Meep, on r2SCAN run on Ti6TaRh5 (P4/mmm, tetragonal) finished: wire-grid extinction ratio at 248 nm = 29.7 dB, wire-grid transmittance at 248 nm = 55 %
Meep, on r2SCAN with the gap of HSE06 run on ScNb2O2N3 (Cmcm, orthorhombic) finished: wire-grid extinction ratio at 248 nm = 50.0 dB, wire-grid transmittance at 248 nm = 42 %
Meep, on r2SCAN run on La2NiS (Cmcm, orthorhombic) finished: wire-grid extinction ratio at 248 nm = 20.8 dB, wire-grid transmittance at 248 nm = 45 %
Meep, on PBEsol run on half-Heusler NiZnSb, gap: HSE06, wavelength: 248, period: 100, width: 30, height: 150 finished: wire-grid extinction ratio at 248 nm = 28.2 dB, wire-grid transmittance at 248 nm = 48 %